First-principles data

InZnAuTi (space group F4̄3m) | DFT-LDA | cell volume V: 264.8 Å³ | number of formula units Z: 4 | volume per atom: 16.55 Å³
Sn₃NaTe₄ (space group Cmmm) | r²SCAN+rVV10 | cell volume V (Z = 2): 491.4 Å³
ZnCo3C (space group Pm-3m) | DFT (PBE) | cell volume V (5 atoms): 51.73 Å³
Al₂GaIn₂N₅ (space group R3m) | DFT (PBEsol) | cell volume V (hexagonal axes): 377.5 Å³ | number of atoms in the cell: 30
zirconium orthogermanate (space group Cmmm) | rigid-ion Morse (force field) | cell volume V: 132.7 Å³ | number of formula units Z: 2
CrAlF₆ (space group Fm3̄m) | DFT (PBE) | cell volume V (Z = 4): 419.2 Å³
cubic stannous telluride | SevenNet-0 (machine-learned potential) | cell volume V (Z = 4): 263.3 Å³
Nb6HgSn (space group Pm-3) | DFT (PBE) | cell volume V: 149.5 Å³ | number of formula units Z: 1 | volume per atom: 18.68 Å³
Bi₃SbS₃Te₃ (space group Pm) | DFT-LDA | cell volume V (Z = 1): 284.6 Å³
Cs7V2F11 (space group I4/mmm) | r²SCAN+U | cell volume V (40 atoms): 864.0 Å³
rutile (titanium(IV) oxide) | PET-OMAD-S (machine-learned potential) | cell volume V (6 atoms): 61.90 Å³
Ba2TiRuO6 (space group P4/mmm) | PET-OMat-S (machine-learned potential) | cell volume V: 131.6 Å³ | number of formula units Z: 1
Al₅Nb (space group Amm2) | SCAN | cell volume V: 194.6 Å³ | number of atoms in the cell: 12
Au₂Ba₅O₈ (space group I4/mmm) | MACE-MPA-0 (machine-learned potential) | cell volume V (30 atoms): 552.4 Å³
BaPt2P (space group Fddd) | OFR2 | cell volume V: 824.2 Å³ | number of formula units Z: 8
Ba₂HFCl₂ (space group P4̄m2) | r2SCAN meta-GGA | cell volume V: 139.9 Å³ | number of atoms in the cell: 6
beta-Ga2O3 (space group C2/m) | PET-OMAD-S (machine-learned potential) | cell volume V (20 atoms): 211.5 Å³
GaRuCoY₂ (space group Imm2) | r2SCAN meta-GGA | cell volume V: 194.6 Å³ | number of atoms in the cell: 10
RbNaBa5Sc4Sn4 (space group I4mm) | r²SCAN+rVV10 | cell volume V (30 atoms): 1192 Å³
Si₅Ge₃ (space group P4̄3m) | Tersoff (force field) | cell volume V: 167.6 Å³ | number of atoms in the cell: 8
NiZn₃Te₅ (space group Pbam) | r²SCAN+rVV10 | cell volume V (72 atoms): 1882 Å³ | volume per atom: 26.14 Å³
Zn₅Te₄S (space group Imm2) | r²SCAN+rVV10 | cell volume V: 523.2 Å³ | number of formula units Z: 2 | volume per atom: 26.16 Å³
Ti₂RuHfN₄ (space group P4mm) | SevenNet-0 (machine-learned potential) (remark: doubtful: it relaxed to a cell whose proportions differ from the given one's by over 8%) | cell volume V: 84.96 Å³ | number of formula units Z: 1
La4MgGa (space group Pm) | r2SCAN meta-GGA | cell volume V (6 atoms): 181.9 Å³